1. Sc3Zn3Ga2 (Cmcm): r2SCAN meta-GGA reflectivity at 450 nm 44 %, reflectivity at 550 nm 50 %, reflectivity at 633 nm 56 %, reflectivity at 650 nm 57 %
2. rhombohedral Ti2BiS (R-3m, No. 166): r2SCAN meta-GGA reflectivity at 450 nm 53 %, reflectivity at 550 nm 51 %, reflectivity at 633 nm 56 %, reflectivity at 650 nm 57 %
3. orthorhombic La3Zn3Al2 (Cmcm, No. 63): r2SCAN meta-GGA reflectivity at 450 nm 60 %, reflectivity at 550 nm 60 %, reflectivity at 633 nm 60 %, reflectivity at 650 nm 59 %
4. monoclinic Hf3TaSb (C2/m, No. 12): r2SCAN meta-GGA reflectivity at 450 nm 53 %, reflectivity at 550 nm 53 %, reflectivity at 633 nm 56 %, reflectivity at 650 nm 56 %